| formula | symmetry | functional | E<sub>hull</sub> [meV per atom] | crystal binding energy relative to isolated atoms [eV/atom] | electronic density of states at the Fermi level N(E<sub>F</sub>) [per eV per atom] | unrenormalised electronic heat capacity coefficient [mJ/(mol K²)] | mass per unit volume [g/cm3] | formation energy E<sub>f</sub> calculated with spin–orbit coupling (SOC) [eV/atom] |
|---|---|---|---|---|---|---|---|---|
| Ni<sub>14</sub>SnSb | P4/mmm, tetragonal | r2SCAN | 50 | 4.45 | 0.95 | 35.8 | 9.51 | -0.015 |
| La<sub>3</sub>YIr<sub>2</sub> | C2/m, monoclinic | r2SCAN | 21 | 5.71 | 0.79 | 11.10 | 7.86 | -0.667 |
| MnRuRhSn | F-43m, cubic | r2SCAN | 11 | 4.95 | 0.52 | 4.88 | 10.35 | -0.394 |
| La<sub>3</sub>Co<sub>3</sub>Sb | P2<sub>1</sub>/m, monoclinic | r2SCAN | 124 | 4.44 | 0.66 | 10.92 | 6.82 | -0.369 |